## Ba3Ag2Cd2As4 (P-3m1)
WC results
conventional cell volume (Z = 1): 293.6 Å³

## KAcS2 (I4_1/amd)
r2SCAN+rVV10 results
cell volume (Z = 4): 477.3 Å³
volume per atom: 29.83 Å³

## HgGa2Se2 (R-3m)
vdW-DF3-opt2 results
volume of the conventional unit cell (hexagonal axes): 405.8 Å³
number of formula units Z: 3
volume per atom: 27.05 Å³

## ordered In0.25Ga0.75Se0.75S0.25 (P3m1)
LDA results
volume of the unit cell (8 atoms): 191.7 Å³

## K5BiO4 (Cm)
r2SCAN results
conventional cell volume: 456.6 Å³
number of atoms in the cell: 20
volume per atom: 22.83 Å³

## MnP (manganese monophosphide) (Pnma)
SevenNet-l3i5 (machine-learned potential) results
cell volume (Z = 4): 95.58 Å³

## TaNbC (P3m1)
r2SCAN results
volume of the unit cell (3 atoms): 41.89 Å³

## TaWS3Se (Cm)
rVV10 results
unit cell volume: 239.2 Å³
number of atoms in the cell: 12
volume per atom: 19.93 Å³